Simulation summary

Formula, Symmetry, Functional, Result
TiMoPtAl5, Pmm2, HISS, cell volume 119.4 Å³; number of atoms in the cell 8
NaAcSiSe4, P2_1/m, r2SCAN+rVV10, cell volume 387.0 Å³; number of formula units Z 2; volume per atom 27.64 Å³